HfTa2Ge2 (P4/mbm)
functional: r²SCAN
average DOS within approximately ±0.2 eV of the Fermi level: 0.226 states/eV per atom

HfZrSe2Te2 (C2/m), -2.4% equibiaxial strain in (100), other strain components zero
functional: r²SCAN+rVV10
average DOS within approximately ±0.2 eV of the Fermi level: 0.141 states/eV per atom
energy relative to the unstrained structure: 11.88 meV per atom
half-trace of the in-plane stress tensor (compression negative): -2.854 GPa

Ge6SiC (P3m1), -2.4% equibiaxial strain in (0001)
functional: PBEsol
average DOS within approximately ±0.2 eV of the Fermi level: 0.090 states/eV per atom
energy relative to the unstrained structure: 14.05 meV per atom
half-trace of the in-plane stress tensor (compression negative): -4.845 GPa

KRuO3 (potassium ruthenium oxide) (R-3), +4.5% equibiaxial strain in (0001)
functional: r²SCAN+rVV10
remark: doubtful: the average over energy may be far from the value at the Fermi level itself, and can even change the other way
average DOS within approximately ±0.2 eV of the Fermi level: 0.540 states/eV per atom

Co4PdCu (P-6), -0.8% uniaxial strain along [11-20]
functional: HSE06
remark: doubtful: the cells may be in different spin or electronic states, so their differences needn't come from the stated change
average DOS within approximately ±0.2 eV of the Fermi level: 0.373 states/eV per atom
spin polarization P close to the Fermi level: -29.41 %
largest atomic spin magnetic moment: 2.204 μB

intermetallic SrNiGa3 (I4mm), (100) face, d_slab = 4.3 Å
functional: HSE06
average DOS within approximately ±0.2 eV of the Fermi level: 0.532 states/eV per atom

LaPd2SbAs (P4/nmm)
functional: HSE06
average DOS within approximately ±0.2 eV of the Fermi level: 0.253 states/eV per atom

intermetallic TaZnAg (P4/nmm), at the lattice parameters of TaAuAg
functional: HSE06
average DOS within approximately ±0.2 eV of the Fermi level: 0.452 states/eV per atom